* KNbO3 (potassium niobate) (P4mm, no. 99), (110) biaxial strain, ε = -2%: HSE06 lattice constant a 3.942 Å, lattice constant c 4.051 Å, density 4.752 g/cm³, mean distance to the nearest neighbour 2.075 Å, shortest distance from Nb to its first shell of neighbours 1.837 Å, longest distance from Nb to its first shell of neighbours 2.213 Å; vs experimental value: unstrained KNbO3 (orthorhombic, Amm2): density 4.617 g/cm³; unstrained KNbO3 (tetragonal, P4mm): a = 3.997, c = 4.063 Å